DFT results

crystal, space group, method, result
Li7Sn3, P21/m, r2SCAN, "Drude plasma frequency 3.21 eV; √⟨v_F²⟩ 6.73 ×10⁵ m/s; resistivity–mean free path product (ρλ) 33.8 ×10⁻¹⁶ Ω m²; lowest plasma frequency ωp 2.62 eV; ωp,max 3.70 eV; resistivity scaling figure of merit ρλ for the best axis 26.5 ×10⁻¹⁶ Ω m²"
AlNbO4, "Cmcm, orthorhombic", SevenNet-l3i5 (machine-learned potential), lowest zone-centre optic mode frequency (negative when imaginary) 122.3 cm⁻¹
Y3SbO6, "R-3, rhombohedral", MACE-MPA-0 (machine-learned potential), lowest zone-centre optic mode frequency (negative when imaginary) -163.8 cm⁻¹
"cubic Y3Al5O12(110) on orthorhombic BaPbO3(121), fit 2", -, r2SCAN+rVV10, shortest film–substrate distance 1.78 Å
TaCoNiIr, "Pmmm, orthorhombic", r2SCAN, elastic stiffness constant C44 175 GPa; elastic stiffness constant C55 185 GPa; elastic stiffness constant C66 188 GPa
Ag2PdCr2O6, "C2/m, monoclinic", r2SCAN+U, rigidity modulus 30.1 GPa; Young modulus 83.6 GPa; transverse contraction ratio 0.39; mass per unit volume 6.04 g/cm^3; B 121 GPa; universal anisotropy 16
C5H5BF3NO, "P-1, triclinic", r2SCAN+rVV10, elastic stiffness constant C11 21.6 GPa; elastic stiffness constant C12 15.8 GPa; elastic stiffness constant C13 6.5 GPa; elastic stiffness constant C22 26.5 GPa; elastic stiffness constant C23 6.8 GPa; elastic stiffness constant C33 29.8 GPa
La2In3, "P4/mbm, tetragonal", r2SCAN, imaginary dielectric function ε2 (interband only) at 0.5 eV 30; imaginary dielectric function ε2 (interband only) at 0.75 eV 40; imaginary dielectric function ε2 (interband only) at 1 eV 40; imaginary dielectric function ε2 (interband only) at 1.25 eV 34; imaginary dielectric function ε2 (interband only) at 1.5 eV 28; imaginary dielectric function ε2 (interband only) at 2 eV 23